Simulation summary

We ran hybrid DFT (HSE06) on monoclinic AgCuZnSnSe4 (space group No. 5) (I-4 ordering) and found that its lattice constant a is 8.296 Å, its b is 11.63 Å, its lattice parameter c is 5.865 Å, its ρ_calc is 5.574 g/cm^3 and its average nearest-neighbor distance is 2.501 Å. We ran DFT (r2SCAN) on GeAs2O7 (space group P-1) and found that its pressure coefficient of the band gap dE_g/dP is 81.6 meV/GPa, its theoretical V(dE_g/dV) is -5.64 eV, its theoretical direct-gap volume deformation potential aV is -5.64 eV and its K is 69.1 GPa.